Computed values

bixbyite diindium trioxide [Ia-3, No. 206], substitutional F impurity at the O site neighboring a substitutional Zr impurity at the In site / HSE06 hybrid DFT (remark: shallow levels aren't counted) / only thermodynamically stable charge state 2 e
germanium-I, substitutional P impurity neighboring a substitutional Sn impurity / HSE06 hybrid DFT (remark: shallow levels aren't counted) / only thermodynamically stable charge state 1 e
CuAu-I ordered As2GaIn, substitutional Si impurity at the Ga site, long-range-ordered alloy / HSE06 hybrid DFT (remark: shallow levels aren't counted) / only thermodynamically stable charge state 1 e